Calculations on CuMnAsS4 (space group Imma) with HSE yield a calculated bandgap energy of 0.0 eV.
Calculations on Mg3NiO4 (space group Cmmm, orthorhombic) (calculated at 600 K) with r2SCAN+U yield an intragrain lattice thermal conductivity along a for a grain size of 100 nm of 8.8 W/(m·K), a κL ∥ b (within one 100 nm grain) of 8.0 W/(m·K) and a κL ∥ c (within one 100 nm grain) of 10 W/(m·K).
With r2SCAN+rVV10, we obtain for ZrS4Cl6 (space group P-1, triclinic) an energy above the convex hull of 1 meV/atom, an energy of cohesion of 3.46 eV atom⁻¹ and a density of 2.55 g/cm3.
Calculations on FePdAu (space group I4mm, tetragonal) with r²SCAN yield a formation energy of -0.1 eV atom⁻¹.
Calculations on CaAlO(BO3) (space group Ccc2, orthorhombic) with r²SCAN yield an electron polaron coupling constant α of 2.65, a stabilisation energy of the electron polaron of 178 meV, an electron polaron mass of 0.91 m_e, an αh of 13.6 and an average LO phonon energy of 65 meV.
With Boltzmann equation in r2SCAN, with Ge's mass set to 28.1, we obtain for ZnAl2GeN4 (space group I-42m, tetragonal) (temperature: 300, mass of: Ge, mass: 28.1) a share of κ_lat due to interband phonon tunnelling at 300 K (r2SCAN, Boltzmann equation, mass substitution on one element) of 0.25 %, a r2SCAN BTE 4ph share of heat-carrying phonon scattering at T = 300 K with mass substitution on one element of 2.6 %, a phonon mean free path at 50% cumulative lattice thermal conductivity at 300 K (BTE, r2SCAN, one element's mass changed) of 400.7 nm, an a-axis lattice thermal conductivity κ_lat at 300 K with mass substitution on one element (r2SCAN, phonon BTE) of 69.61 W/(m·K), a r2SCAN lattice thermal conductivity κ_lat in the b direction at 300 K from the Boltzmann transport equation with one element's mass altered of 69.61 W/(m·K) and a κph ∥ c (300 K, phonon BTE, DFT-r2SCAN, modified mass for one element) of 72.67 W/(m·K).
With r²SCAN, we obtain for alpha-BaCu2Se2 a number of 5p electrons per barium atom in filled states of 6.0, a barium 5p band centre (filled states only, valence band top at zero) of -13.54 eV, a number of 3d electrons per copper atom in filled states of 9.8, a copper 3d band centre (filled states only, valence band top at zero) of -2.30 eV, a number of 4p electrons per selenium atom in filled states of 5.2 and a selenium 4p band centre (filled states only, valence band top at zero) of -3.67 eV.
With r²SCAN, we obtain for Hf2TiNiCu2Al3 (space group Amm2, orthorhombic) an imaginary part of the interband dielectric function at 0.5 eV of 47, an imaginary part of the interband dielectric function at 0.75 eV of 55, an imaginary part of the interband dielectric function at 1 eV of 43, an imaginary part of the interband dielectric function at 1.25 eV of 33, an imaginary part of the interband dielectric function at 1.5 eV of 26 and an imaginary part of the interband dielectric function at 2 eV of 22.
With r2SCAN+U, we obtain for K4U3PuO12 (space group Im-3m, cubic) a formation energy of -3.1 eV atom⁻¹.
With r2SCAN+U, we obtain for MgCoO3 (space group Pnma) a me* of 1.10 m_e.
With optB88-vdW, we obtain for Pd3InSn2 (space group Cmmm, orthorhombic) a density of states within about 0.4 eV of the Fermi energy of 0.385 states/eV per atom.
With r²SCAN, we obtain for shortite Na2Ca2(CO3)3 a √⟨u_a²⟩ of Na at 298 K of 0.116 Å, an rms displacement of Na along the b axis at 298 K of 0.096 Å, a u_rms of Na along c at 298 K of 0.126 Å, a √⟨u_a²⟩ of Ca at 298 K of 0.091 Å, an rms displacement of Ca along the b axis at 298 K of 0.079 Å and a u_rms of Ca along c at 298 K of 0.087 Å.
Calculations on a neutral missing La atom in LaY3S6 (space group P2_1/m, monoclinic) (in the lanthanum-rich limit) with r²SCAN yield an energy of formation of 8.9 eV.
With r2SCAN+rVV10, we obtain for CsLiUP2S8 (space group R-3c, rhombohedral) a volume per atom of 25 A^3/atom.
With r2SCAN with HSE06 band edges, we obtain for interstitial Se in Zn4Se3S (space group R3m) a number of unpaired electrons per defect of charge +1 of 1, a number of unpaired electrons per defect of charge 0 of 0.00 and a number of unpaired electrons per defect of charge -2 of 0.00.
With r²SCAN, we obtain for Rb2AcTa2O7 (space group I4/mmm) an EFG tensor eigenvalue Vzz for Rb of 2.47 ×10²¹ V/m², an asymmetry parameter of the electric field gradient at Rb of 0.00, an unsigned quadrupole coupling constant (QCC) of Rb of 7.99 MHz, a max. NQR freq. (Rb) of 3.99 MHz, an EFG tensor eigenvalue Vzz for Ac of -1.02 ×10²¹ V/m² and an asymmetry parameter of the electric field gradient at Ac of 0.00.